First-principles data

We ran LDA on PbCd4Se5 in C2/m, #12 and found that its cell volume is 451.9 Å³, its number of atoms in the cell is 20 and its volume per atom is 22.60 Å³.

When B2 nickel monoaluminide in Pm-3m, #221 is calculated with LDA, the cell volume (Z = 1) is 22.73 Å³.

We ran PBEsol on IrPtCuAl3 in P4mm, #99 and found that its cell volume (Z = 1) is 81.55 Å³.

When MnH2S2 in C2/m, #12 is calculated with r2SCAN+rVV10, the cell volume (Z = 2) is 160.5 Å³.

We ran r2SCAN on LiAl7 in Fm-3m, #225 and found that its cell volume is 512.3 Å³, its number of formula units Z is 4 and its volume per atom is 16.01 Å³.

When KRbGa2Te4 in I422, #97 is calculated with r2SCANh, the cell volume is 537.5 Å³ and the number of atoms in the cell is 16.

We ran PBEsol on HfZrSiO6 in I4mm, #107 and found that its cell volume (18 atoms) is 177.6 Å³.

When LaCu in Pnma, #62 is calculated with r2SCAN, the cell volume is 196.6 Å³, the number of atoms in the cell is 8 and the volume per atom is 24.58 Å³.

We ran PBE on Sc3InN4 in C2/m, #12 and found that its cell volume (16 atoms) is 190.6 Å³.

We ran PBE on manganese tantalate in R3, #146 and found that its cell volume (hexagonal axes, 27 atoms) is 344.2 Å³ and its volume per atom is 12.75 Å³.

When ScYAg6 in R-3m, #166 is calculated with SevenNet-l3i5 (machine-learned potential), the cell volume (hexagonal axes) is 481.1 Å³ and the number of atoms in the cell is 24.

When RuCuP in F-43m, #216 is calculated with LDA, the cell volume (Z = 4) is 155.3 Å³.

When manganese selenide in Cm, #8 is calculated with r2SCAN+rVV10, the cell volume (Z = 4) is 181.0 Å³.

We ran BEEF-vdW on Ni2AgSn in P63/mmc and found that its cell volume (8 atoms) is 128.3 Å³.

We ran vdW-DF-cx on AlYO3 in P3m1, #156 and found that its cell volume (5 atoms) is 58.65 Å³.

When LaBiTe3 in R3m, #160 is calculated with PBE, the cell volume (hexagonal axes) is 580.3 Å³ and the number of formula units Z is 3.